We ran r2SCAN+rVV10 on Au4Br3Cl [Cmm2] and found that its cell volume (16 atoms) is 423.8 Å³.
We ran r²SCAN on monoclinic Ge4 Ir3 Pt1 [Pm] and found that its cell volume (Z = 1) is 126.2 Å³ and its volume per atom is 15.77 Å³.
When tetragonal Ca1 Ni4 P2 Si1 [P4/mmm] is calculated with r²SCAN, the cell volume (8 atoms) is 106.7 Å³.
When LiSr4Ag3 [Pmm2] is calculated with r²SCAN, the cell volume (Z = 1) is 263.2 Å³.
We ran r²SCAN on tetragonal Ba3 Ge1 S4 [P4/mmm] and found that its cell volume (Z = 1) is 243.1 Å³ and its volume per atom is 30.39 Å³.
We ran MS0 on RbNbO3 [P4mm] and found that its cell volume is 82.76 Å³ and its number of formula units Z is 1.
We ran r²SCAN on orthorhombic Co1 Ge4 Hf2 Ti1 V4 [Amm2] and found that its cell volume is 372.8 Å³, its number of formula units Z is 2 and its volume per atom is 15.53 Å³.
When rhombohedral Ge1 Si12 Sn1 [R3m] is calculated with PET-OMat-S (machine-learned potential), the cell volume (hexagonal axes) is 905.5 Å³ and the number of atoms in the cell is 42.
When InSbGeSe4 [R3m] is calculated with r2SCAN+rVV10, the cell volume (hexagonal axes) is 524.9 Å³, the number of atoms in the cell is 21 and the volume per atom is 25.00 Å³.
We ran revTPSS on MnSn2 [I4/mcm] and found that its cell volume is 225.4 Å³ and its number of formula units Z is 4.
We ran r2SCAN+rVV10 on hexagonal As2 Ra1 Sr1 [P6_3/mmc] and found that its cell volume is 281.0 Å³ and its number of formula units Z is 2.
When tetragonal Ag1 Bi1 Cs2 Sb2 [P-4m2] is calculated with GGA-PBEsol, the cell volume (6 atoms) is 227.8 Å³.
We ran optB86b-vdW on orthorhombic Ag2 Ba1 Cd4 Sr1 Zn2 [Amm2] and found that its cell volume is 491.8 Å³, its number of atoms in the cell is 20 and its volume per atom is 24.59 Å³.
When ZrCoNi6 [P4/mmm] is calculated with LDA, the cell volume (Z = 1) is 89.40 Å³.
When orthorhombic Ge3 La3 Pd2 [Cmcm] is calculated with r²SCAN, the cell volume is 771.8 Å³ and the number of atoms in the cell is 32.
We ran r²SCAN on SrCuGa3 [I4mm] and found that its cell volume (Z = 2) is 195.7 Å³.
We ran PET-OMAD-S (machine-learned potential) on TiNb3C4 [Pm-3m] and found that its cell volume is 86.10 Å³ and its number of formula units Z is 1.
We ran PET-OMAD-S (machine-learned potential) on tetragonal Sn1 Te2 Zn1 [I4/mcm] and found that its cell volume is 410.4 Å³ and its number of atoms in the cell is 16.
When monoclinic Cl6 In1 Sc1 [C2] is calculated with rev-vdW-DF2, the cell volume (16 atoms) is 417.9 Å³.
We ran r2SCAN+D3(BJ)-ATM on triclinic Al3 As1 Ga3 P5 [P1] and found that its cell volume (Z = 1) is 247.0 Å³.
When InAlN2 [Cm] is calculated with PET-OMat-S (machine-learned potential), the cell volume is 210.2 Å³ and the number of formula units Z is 4.
We ran GGA-PBEsol on trigonal Al1 As2 Ga2 N1 [P3m1] and found that its cell volume (6 atoms) is 109.8 Å³ and its volume per atom is 18.30 Å³.
We ran GGA-PBEsol on half-Heusler LiZnAs [F-43m] and found that its cell volume (12 atoms) is 203.7 Å³.
We ran r²SCAN on monoclinic La3 Na4 O24 Sr1 V6 W2 [C2] and found that its cell volume is 911.2 Å³ and its number of atoms in the cell is 80.
We ran GGA-PBEsol on rhombohedral Ca1 Co2 O6 Sn1 [R32] and found that its cell volume (hexagonal axes) is 293.9 Å³ and its number of formula units Z is 3.
We ran r2SCAN+SOC on AlB2-type TiB2 and found that its cell volume (3 atoms) is 25.53 Å³.
When monoclinic Cd1 Hg1 Mg3 Se1 Te4 [Cm] is calculated with HSE, the cell volume is 658.9 Å³, the number of formula units Z is 2 and the volume per atom is 32.95 Å³.
When NaTl2HgCl5 [Cmc21] is calculated with r2SCAN+rVV10, the cell volume is 977.0 Å³, the number of formula units Z is 4 and the volume per atom is 27.14 Å³.
We ran r²SCAN on hexagonal Hf1 Ru1 Si1 [P-62m] and found that its cell volume is 139.6 Å³ and its number of atoms in the cell is 9.
We ran GGA-PBE on orthorhombic Ge1 Si1 [Pmma] and found that its cell volume is 87.78 Å³ and its number of formula units Z is 2.
When tetragonal In1 Lu2 Pd2 [P4/mbm] is calculated with PET-OMat-S (machine-learned potential), the cell volume (Z = 2) is 211.7 Å³.
We ran r2SCAN+rVV10 on tetragonal Ag2 Ra1 S2 [I4_1/amd] and found that its cell volume is 556.6 Å³, its number of formula units Z is 4 and its volume per atom is 27.83 Å³.